## Hf4RhAg (P4/mmm, #123)
PBEsol+DMFT results
max. long-lived d moment (PM state): 0.076 Bohr magnetons
instantaneous d-shell moment (maximum over sites): 1.222 Bohr magnetons
ratio of the quasiparticle effective mass to the band mass: 1.032

## Co3Ga2Al2 (R-3m, #166), (0001) surface, 12.8 Å thin film
PBEsol+DMFT results
max. long-lived d moment (PM state): 0.190 Bohr magnetons
instantaneous d-shell moment (maximum over sites): 1.348 Bohr magnetons
ratio of the quasiparticle effective mass to the band mass: 1.324

## Rh3Te4 (R-3m, #166)
PBEsol+DMFT results
max. long-lived d moment (PM state): 0.075 Bohr magnetons
instantaneous d-shell moment (maximum over sites): 1.174 Bohr magnetons
ratio of the quasiparticle effective mass to the band mass: 1.081

## LuMn6Se8 (Fm-3m), +2% uniaxial strain along [111], other dimensions held
PBEsol+DMFT results
remark: not the ground state
max. long-lived d moment (PM state): 4.292 Bohr magnetons
instantaneous d-shell moment (maximum over sites): 4.354 Bohr magnetons

## BaRhSeO6 (P312, #149), in the BaRhTeO6 lattice
PBEsol+DMFT results
max. long-lived d moment (PM state): 0.790 Bohr magnetons
instantaneous d-shell moment (maximum over sites): 1.426 Bohr magnetons

## NiPt (Pmma, #51), pressure: 9 GPa
PBEsol+DMFT results
max. long-lived d moment (PM state): 0.341 Bohr magnetons
instantaneous d-shell moment (maximum over sites): 1.064 Bohr magnetons
ratio of the quasiparticle effective mass to the band mass: 1.629

## NiPdZn2As2 (P-4m2, #115), ε_[100] = +0.75%, uniaxial
PBEsol+DMFT results
max. long-lived d moment (PM state): 0.038 Bohr magnetons
instantaneous d-shell moment (maximum over sites): 0.952 Bohr magnetons
ratio of the quasiparticle effective mass to the band mass: 1.103

## InAuNiSn (P3m1, #156), biaxial ε∥ = +0.75%, (11-20) plane
PBEsol+DMFT results
max. long-lived d moment (PM state): 0.065 Bohr magnetons
instantaneous d-shell moment (maximum over sites): 0.959 Bohr magnetons
ratio of the quasiparticle effective mass to the band mass: 1.138